LaLuAl2O6 (R32) by MACE-MPA-0+D3(BJ) (machine-learned potential) -> cell volume V (hexagonal axes, Z = 3) 312.4 Å³
CuCAsS (R3m) by mBEEF -> cell volume V (hexagonal axes, 12 atoms) 253.8 Å³
NiCo₂Si₆ (I4/mmm) by PET-OMat-S (machine-learned potential) -> cell volume V (Z = 2) 231.8 Å³
Ni₃In (Pmmm) by PET-OMat-S (machine-learned potential) -> cell volume V (Z = 1) 52.33 Å³
zirconium germanate (ZrGeO₄) (I4₁/amd) by rigid-ion Morse (force field) -> cell volume V (24 atoms) 283.5 Å³
Mg₂Cs₂PAs (P4mm) by DFT (r2SCAN) -> cell volume V 180.9 Å³, number of formula units Z 1
Re₂Be₂N₃ (P3̄m1) by DFT (r2SCAN) -> cell volume V 64.26 Å³, number of atoms in the cell 7
ordered Zr₀.₇₅Hf₀.₂₅Zn (P4/mmm) by vdW-DF3-opt1 -> cell volume V (8 atoms) 141.5 Å³, volume per atom 17.69 Å³
Ir₃Ca₂Si (R3̄m) by DFT (r2SCAN) -> cell volume V (hexagonal axes, 18 atoms) 311.1 Å³
Ac₂CaO₄ (I4/mmm) by DFT (PBEsol) -> cell volume V (Z = 2) 233.3 Å³
GaAl3N4 (P3m1) by DFT (PBEsol) -> cell volume V 85.52 Å³, number of formula units Z 1
LiGeVO₄ (Cmcm) by PBE+U -> cell volume V (Z = 4) 301.6 Å³
YTaO4 (Cmmm) by DFT (PBEsol) -> cell volume V (12 atoms) 157.6 Å³, volume per atom 13.14 Å³
W₃Ta₂ZrC₆ (Cm) by DFT (PBE) -> cell volume V 267.0 Å³, number of atoms in the cell 24
silver cyanate (AgOCN) (P2₁/m) by optB86b-vdW -> cell volume V 119.9 Å³, number of formula units Z 2, volume per atom 14.99 Å³
Y3ZnC3 (Pmma) by r2SCAN+rVV10 -> cell volume V (14 atoms) 247.8 Å³, volume per atom 17.70 Å³